vanadium(III) oxyfluoride [No. 4] by r²SCAN+U => √⟨u²⟩ per Cartesian component for V at 298 K 0.063 Å, √⟨u²⟩ per Cartesian component for O at 298 K 0.077 Å, √⟨u²⟩ per Cartesian component for F at 298 K 0.088 Å
Cu₂MgO₄ [No. 141] by DFT (r2SCAN) => √⟨u²⟩ per Cartesian component for Cu at 298 K 0.081 Å, √⟨u²⟩ per Cartesian component for Mg at 298 K 0.090 Å, √⟨u²⟩ per Cartesian component for O at 298 K 0.094 Å
RbGdW₂O₈ [No. 15] by DFT (r2SCAN) => √⟨u²⟩ per Cartesian component for Rb at 298 K 0.104 Å, √⟨u²⟩ per Cartesian component for Gd at 298 K 0.070 Å, √⟨u²⟩ per Cartesian component for W at 298 K 0.064 Å, √⟨u²⟩ per Cartesian component for O at 298 K 0.088 Å
Ba₃Al₂Sn₂ [No. 71] by DFT (r2SCAN) => √⟨u²⟩ per Cartesian component for Ba at 298 K 0.113 Å, √⟨u²⟩ per Cartesian component for Al at 298 K 0.116 Å, √⟨u²⟩ per Cartesian component for Sn at 298 K 0.107 Å
Li₂AlO(BO₃) [No. 14] by DFT (r2SCAN) => √⟨u²⟩ per Cartesian component for Li at 298 K 0.112 Å, √⟨u²⟩ per Cartesian component for Al at 298 K 0.076 Å, √⟨u²⟩ per Cartesian component for B at 298 K 0.081 Å, √⟨u²⟩ per Cartesian component for O at 298 K 0.093 Å
Ba₃Te₄O₁₁ [No. 2] by DFT (r2SCAN) => √⟨u²⟩ per Cartesian component for Ba at 298 K 0.115 Å, √⟨u²⟩ per Cartesian component for Te at 298 K 0.112 Å, √⟨u²⟩ per Cartesian component for O at 298 K 0.145 Å
coesite (silica) by DFT (r2SCAN) => √⟨u²⟩ per Cartesian component for Si at 298 K 0.066 Å, √⟨u²⟩ per Cartesian component for O at 298 K 0.093 Å
MnGa₂AlS₆ [No. 15] by DFT (r2SCAN) => √⟨u²⟩ per Cartesian component for Mn at 298 K 0.091 Å, √⟨u²⟩ per Cartesian component for Ga at 298 K 0.088 Å, √⟨u²⟩ per Cartesian component for Al at 298 K 0.091 Å, √⟨u²⟩ per Cartesian component for S at 298 K 0.096 Å
Y₃ScO₆ [No. 206] by DFT (r2SCAN) => √⟨u²⟩ per Cartesian component for Y at 298 K 0.061 Å, √⟨u²⟩ per Cartesian component for Sc at 298 K 0.067 Å, √⟨u²⟩ per Cartesian component for O at 298 K 0.074 Å
calcium monophosphide [No. 189] by DFT (r2SCAN) => √⟨u²⟩ per Cartesian component for Ca at 298 K 0.091 Å, √⟨u²⟩ per Cartesian component for P at 298 K 0.089 Å
Zr3Pd4Bi4 [I-42m] by DFT (r2SCAN) => √⟨u²⟩ per Cartesian component for Zr at 298 K 0.076 Å, √⟨u²⟩ per Cartesian component for Pd at 298 K 0.083 Å, √⟨u²⟩ per Cartesian component for Bi at 298 K 0.082 Å
double perovskite Sr₂ZnUO₆ by DFT (r2SCAN) => √⟨u²⟩ per Cartesian component for Sr at 298 K 0.092 Å, √⟨u²⟩ per Cartesian component for Zn at 298 K 0.081 Å, √⟨u²⟩ per Cartesian component for U at 298 K 0.063 Å, √⟨u²⟩ per Cartesian component for O at 298 K 0.099 Å